{"compound": "SrCa3Au", "space_group": "P21/m", "method": "r²SCAN", "Im ε_inter at ħω = 0.5 eV": 77, "Im ε_inter at ħω = 0.75 eV": 44, "Im ε_inter at ħω = 1 eV": 24, "Im ε_inter at ħω = 1.25 eV": 16, "Im ε_inter at ħω = 1.5 eV": 11, "Im ε_inter at ħω = 2 eV": 5.5}
{"compound": "TiVGe", "space_group": "I4/mmm", "method": "HSEsol", "cell volume per atom [Å^3/atom]": 14.4}
{"compound": "Pt2NiCo3", "space_group": "C2/m", "method": "EAM (force field)", "remark": "without LO-TO splitting", "ω_max(Γ) [cm^-1]": 280}
{"compound": "MgPdAl2", "space_group": "Pnma", "method": "r²SCAN", "mean net atomic charge of Mg from Bader analysis [e]": 1.58, "mean net atomic charge of Pd from Bader analysis [e]": -3.68, "mean net atomic charge of Al from Bader analysis [e]": 1.05}
{"compound": "cubic GaP(100)/tetragonal AgAlSe2(101) interface", "method": "r2SCAN+rVV10 with HSE06 band edges", "valence-band offset (film minus the substrate) [eV]": 0.64, "conduction-band offset (film minus the substrate) [eV]": 0.54}
{"compound": "Mg4Au3Sn", "space_group": "R-3m", "system": "on the lattice of Mg4Au3Ga", "method": "GGA-PBEsol", "density of states within about 0.2 eV of the Fermi energy [states/eV per atom]": 0.284}
{"compound": "YRhGa", "space_group": "Pnma", "method": "r²SCAN", "mean net atomic charge of Y from Bader analysis [e]": 1.66, "mean net atomic charge of Rh from Bader analysis [e]": -1.41, "mean net atomic charge of Ga from Bader analysis [e]": -0.25}
{"compound": "Sr2AgN", "space_group": "R-3m", "method": "r2SCAN+rVV10 shifted to the HSE06 gap", "ordinary-ray index of refraction at a wavelength of 589 nm": 2.29, "refractive index nc at 589 nm": 4.90}